First-principles data

With PBE+SOC, we obtain for K4ICl3 (space group Pm-3m) a cell volume V (8 atoms) of 292.2 Å³. Calculations on Ga2NP (space group No. 26) with WC yield a cell volume V (8 atoms) of 122.7 Å³ and a volume per atom of 15.33 Å³. Calculations on Zr2Sr3O7 (space group No. 68) with r2SCAN+rVV10 yield a cell volume V (48 atoms) of 702.7 Å³. Calculations on Nb3TiS4Se4 (space group No. 156) with r2SCAN+D3(BJ) yield a cell volume V of 251.5 Å³ and a number of atoms in the cell of 12. With PET-OMat-S (machine-learned potential), we obtain for Zn2NaRbAs2 (space group No. 164) a cell volume V of 156.3 Å³ and a number of formula units Z of 1. Calculations on C8H6Se2 (space group No. 14) with r2SCAN+D3(BJ) yield a cell volume V of 385.5 Å³ and a number of formula units Z of 2. Calculations on CuNiZr4 (space group No. 97) with MS-PBEl yield a cell volume V of 222.5 Å³ and a number of atoms in the cell of 12. Calculations on In4NiSr (space group No. 63) with r2SCAN+rVV10 yield a cell volume V of 553.6 Å³ and a number of atoms in the cell of 24. Calculations on L10 HgPt with r2SCAN meta-GGA yield a cell volume V of 35.18 Å³, a number of atoms in the cell of 2 and a volume per atom of 17.59 Å³. With DFT-LDA, we obtain for SiSn (space group No. 186) a cell volume V of 103.4 Å³ and a number of formula units Z of 2. With r2SCAN meta-GGA, we obtain for AlFe8 (space group No. 139) a cell volume V of 214.9 Å³, a number of formula units Z of 2 and a volume per atom of 11.94 Å³. With PET-MAD-S 1.6 (machine-learned potential), we obtain for Cr2Mo (space group No. 227) a cell volume V of 305.3 Å³ and a number of atoms in the cell of 24.